Crystal, Symmetry, Case, Method, Remark, Result
CrNiPd6, "P4/mmm, no. 123", -, PBEsol, not the ground state; doubtful, density 11.23 g/cm^3; mean distance to the closest neighbouring atom 2.693 angstrom; a 5.389 angstrom; c lattice constant 3.813 angstrom; average nearest-neighbor distance at the 12-coordinate Ni site 2.694 angstrom
Y2MgZrO6, "P21/c, no. 14", -, r2SCAN, -, E above hull 51 meV atom⁻¹; E_coh per atom 6.89 eV per atom; density 5.30 g/cm^3
MgCdTe2, Pmn21, "Cd on Te's site, site 2a at 0 0.08 0.37, in the growth that favours it most", r²SCAN+rVV10 with HSE06 band edges, further charges may be stable, "formation energy (charge +2, Fermi level at VBM) 0.57 eV; formation energy (charge +1, Fermi level at VBM) 1.78 eV; formation energy (charge 0, Fermi level at VBM) 2.96 eV; formation energy (charge -1, Fermi level at VBM) 4.95 eV; formation energy (charge -2, Fermi level at VBM) 7.71 eV"
ordered Cd0.75Zn0.25O(110), "Pmn21, no. 31", "top layer Cd, then O and Cd", r2SCAN, -, mean in-plane tensile surface stress -0.4 N/m